crystal, symmetry, system, theory, ⟨δ⟩ relative to CaSnO₃ or SnO₂ [mm/s]
K4Sn9, P21/c, 119Sn Mössbauer spectrum, r2SCAN, 2.49
Y₂GaSn₂, C2/m, 119Sn Mössbauer spectroscopy, r2SCAN, 1.88
HfCuSn2, P4/nmm, 119Sn Mössbauer spectrum, r2SCAN, 1.84
KAgSn2Cl6, P1, 119Sn Mössbauer spectrum, r2SCAN+rVV10, 3.72
Ca₃Cu₂Sn₃, C2/m, 119Sn Mössbauer spectroscopy, r2SCAN, 2.04
CaLa₂PdPt₂Sn₃, Amm2, 119Sn Mössbauer spectroscopy, r2SCAN, 1.85
LaRhAuSn₂, P4/nmm, 119Sn Mössbauer spectroscopy, r2SCAN, 1.71
Sc2Ag3Sn3, Pmmm, 119Sn Mössbauer spectrum, r2SCAN, 2.07